TiCo5Ni4 (space group P4/mmm) | PET-OMat-S (machine-learned potential) | unit cell volume (10 atoms) 113.8 Å³
rock-salt ZnO | DFT (r2SCAN) | unit cell volume (Z = 4) 77.92 Å³
monoclinic Pr1 Rb3 Se6 Sm2 (space group #12) | r²SCAN+rVV10 | unit cell volume (24 atoms) 763.0 Å³
hexagonal Au1 Hf3 N2 (space group #194) | DFT (r2SCAN) | unit cell volume (Z = 2) 173.2 Å³
antifluorite Li2S (space group Fm-3m) | DFT (PBE) | unit cell volume 185.3 Å³ | number of atoms in the cell 12
monoclinic Mg1 Pb4 Se5 (space group #12) | PET-OMAD-S (machine-learned potential) | unit cell volume (Z = 2) 535.5 Å³ | volume per atom 26.77 Å³
orthorhombic Ca2 Ge3 Li1 (space group #58) | DFT (r2SCAN) | unit cell volume (24 atoms) 535.7 Å³
Mg5B (space group P6/mmm) | DFT (PBE) | unit cell volume 256.3 Å³ | number of formula units Z 2 | volume per atom 21.36 Å³
monoclinic Ga2 In3 Ni4 (space group #12) | DFT (r2SCAN) | unit cell volume (Z = 2) 283.0 Å³
tetragonal B2 N1 P1 (space group #122) | PET-OMAD-S (machine-learned potential) | unit cell volume (Z = 4) 136.4 Å³
orthorhombic Na2 O3 Si1 (space group #36) | hybrid DFT (HSE06) | unit cell volume (Z = 4) 308.9 Å³
tetragonal Sb5 Sc1 Y4 (space group #87) | DFT (PBEsol) | unit cell volume 555.9 Å³ | number of atoms in the cell 20
orthorhombic La1 O4 Sr1 V1 (space group #39) | PBE+U | unit cell volume (Z = 4) 395.4 Å³ | volume per atom 14.12 Å³
trigonal Ba1 Bi1 I3 Sr2 (space group #152) | hybrid DFT (HSE06) | unit cell volume (Z = 3) 962.2 Å³
trigonal C2 N1 Zr6 (space group #162) | hybrid DFT (HSE06) | unit cell volume 152.2 Å³ | number of atoms in the cell 9 | volume per atom 16.91 Å³
C2HgN2Se2 (space group C2/m) | HSE06+D3 | unit cell volume 323.4 Å³ | number of formula units Z 2 | volume per atom 23.10 Å³
HgCdSTe (space group R3m) | PET-OMAD-S (machine-learned potential) | unit cell volume (hexagonal axes) 355.3 Å³ | number of formula units Z 3
CsCl-type LiAu (space group #221) | SCAN | unit cell volume 29.12 Å³ | number of formula units Z 1
monoclinic C<sub>12</sub>H<sub>6</sub>N<sub>2</sub>O<sub>2</sub>S (space group #14) | r²SCAN+D4 | unit cell volume 993.6 Å³ | number of formula units Z 4
trigonal Mo6 O1 (space group #162) | DFT (PBEsol) | unit cell volume (7 atoms) 98.98 Å³ | volume per atom 14.14 Å³
orthorhombic Ge1 Mg1 O2 (space group #31) | DFT (PBEsol) | unit cell volume (Z = 2) 124.9 Å³
Cr(SeO3)2 (space group P-3) | DFT (r2SCAN) | unit cell volume (Z = 1) 126.5 Å³
rhombohedral Ca1 Co1 O6 Sr3 (space group #167) | r²SCAN+U | unit cell volume (hexagonal axes) 902.2 Å³ | number of formula units Z 6
Ti16Sn8O47Te (space group Cm) | r²SCANh | unit cell volume 1591 Å³ | number of atoms in the cell 144 | volume per atom 11.05 Å³